1. monoclinic Rh3Te4 (C2/m), element: Te: r2SCAN+rVV10, harmonic, at constant volume harmonic heat capacity at 298 K by r2SCAN 165.9 J/(mol K)
2. monoclinic CuHgSCl (P2/m): PET-MAD, harmonic, on a structure that the potential relaxed and DFT didn't ratio of the lowest phonon gap's upper edge to its lower (1 if there is no gap) by a learned potential 1.06, zero-point energy by a learned potential 27.4 meV per atom, vibrational entropy at 298 K by a learned potential 167.6 J/(mol K)
3. half-Heusler LiInSn: DFT-PBEsol lowest optical phonon at the zone centre (negative if imaginary) 149.0 cm⁻¹, mean linear thermal expansion coefficient at 300 K 17.44 10⁻⁶/K, mean Grüneisen parameter at 300 K 1.289, heat capacity at constant pressure at 300 K 72.84 J/(mol K), entropy at 298.15 K 115.98 J/(mol K)
4. SrAlSiH (P3m1): PET-OMAD-S (machine-learned potential) mean linear thermal expansion coefficient at 300 K 15.44 10⁻⁶/K, mean Grüneisen parameter at 300 K 1.317, heat capacity at constant pressure at 300 K 74.64 J/(mol K), entropy at 298.15 K 89.92 J/(mol K)
5. cubic NbMo (Pm-3m): DFT-PBEsol mean linear thermal expansion coefficient at 300 K 5.551 10⁻⁶/K, mean Grüneisen parameter at 300 K 1.618, heat capacity at constant pressure at 300 K 47.58 J/(mol K), entropy at 298.15 K 58.44 J/(mol K)
6. gillardite (Cu3Ni(OH)6Cl2): r2SCAN, harmonic, at constant volume harmonic heat capacity at 298 K by r2SCAN 277 J/(mol K)
7. tetragonal GaBAs2 (I-42d): harmonic phonons (PBEsol, with r2SCAN's Born charges) ratio of the lowest phonon gap's upper edge to its lower by PBEsol (1 if there is no gap) 1.92, zero-point energy by PBEsol 53.6 meV per atom, vibrational entropy at 298 K by PBEsol 98.0 J/(mol K), harmonic heat capacity at 298 K by PBEsol 82.4 J/(mol K)
8. trigonal K2SiF6 (KSF) (P-3m1): PBEsol, harmonic ratio of the lowest phonon gap's upper edge to its lower (1 if there is no gap) by PBEsol 1.18, zero-point energy by PBEsol 56.5 meV per atom, vibrational entropy at 298 K by PBEsol 234.0 J/(mol K), harmonic heat capacity at 298 K by PBEsol 180.9 J/(mol K); vs experiment: K2SiF6 (Fm-3m): standard entropy = 225.9 J/(mol K) (298 K)